Computed values

formula  symmetry  system  method  result
wurtzite GaN  -  F substituting for N paired with Sc substituting for Ga  DFT-r2SCAN  lowest energy found at a separation of 3.23 Å relative to the nearest-neighbor pair (charge state +2) 0.24 eV; lowest energy found at a separation of 3.73 Å relative to the nearest-neighbor pair (charge state +2) 0.30 eV; lowest energy found at a separation of 3.74 Å relative to the nearest-neighbor pair (charge state +2) 0.30 eV; lowest energy found at a separation of 4.54 Å relative to the nearest-neighbor pair (charge state +2) 0.35 eV
monoclinic HfO$_2$  -  Zr substituting for Hf paired with an O vacancy  DFT-r2SCAN  lowest energy found at a separation of 4.87 Å relative to the nearest-neighbor pair (charge state +2) 0.03 eV; lowest energy found at a separation of 4.98 Å relative to the nearest-neighbor pair (charge state +2) 0.04 eV
ZB GaAs  -  Ga on the As site paired with N substituting for As  DFT-r2SCAN  lowest energy found at a separation of 5.67 Å relative to the nearest-neighbor pair (charge state -2) 0.17 eV
bixbyite Y$_2$O$_3$  -  F substituting for O paired with F substituting for O  DFT-r2SCAN  lowest energy found at a separation of 3.93 Å relative to the nearest-neighbor pair (charge state +2) 0.01 eV; lowest energy found at a separation of 4.24 Å relative to the nearest-neighbor pair (charge state +2) 0.14 eV; lowest energy found at a separation of 4.55 Å relative to the nearest-neighbor pair (charge state +2) 0.14 eV; lowest energy found at a separation of 4.57 Å relative to the nearest-neighbor pair (charge state +2) 0.20 eV; lowest energy found at a separation of 4.67 Å relative to the nearest-neighbor pair (charge state +2) -0.06 eV; lowest energy found at a separation of 4.87 Å relative to the nearest-neighbor pair (charge state +2) -0.10 eV
m-ZrO$_2$  -  C substituting for O paired with Ge substituting for Zr  DFT-r2SCAN  lowest energy found at a separation of 3.88 Å relative to the nearest-neighbor pair (charge state -2) 1.28 eV; lowest energy found at a separation of 4.05 Å relative to the nearest-neighbor pair (charge state -2) 1.56 eV; lowest energy found at a separation of 4.27 Å relative to the nearest-neighbor pair (charge state -2) 1.20 eV; lowest energy found at a separation of 4.4 Å relative to the nearest-neighbor pair (charge state -2) 1.32 eV; lowest energy found at a separation of 4.47 Å relative to the nearest-neighbor pair (charge state -2) 1.59 eV; lowest energy found at a separation of 4.52 Å relative to the nearest-neighbor pair (charge state -2) 1.22 eV
alpha-Al$_2$O$_3$  -  Zn substituting for Al paired with Zr substituting for Al  DFT-r2SCAN  lowest energy found at a separation of 3.85 Å relative to the nearest-neighbor pair (charge state 0) 0.33 eV
beta-Ga2O3  C2/m  S on O's site next to Si on Ga's site  DFT-r2SCAN  lowest energy found at a separation of 3.3 Å relative to the nearest-neighbor pair (charge state +1) -0.40 eV; lowest energy found at a separation of 3.55 Å relative to the nearest-neighbor pair (charge state +1) -0.41 eV; lowest energy found at a separation of 4.29 Å relative to the nearest-neighbor pair (charge state +1) -0.56 eV; lowest energy found at a separation of 4.49 Å relative to the nearest-neighbor pair (charge state +1) -0.47 eV
β-Si$_3$N$_4$  -  B substituting for Si paired with Hf substituting for Si  DFT-r2SCAN  lowest energy found at a separation of 3.89 Å relative to the nearest-neighbor pair (charge state -1) 0.31 eV
zinc blende GaP  F-43m  Cd substituting for Ga paired with Cd substituting for Ga  DFT-r2SCAN  lowest energy found at a separation of 5.45 Å relative to the nearest-neighbor pair (charge state -2) -0.16 eV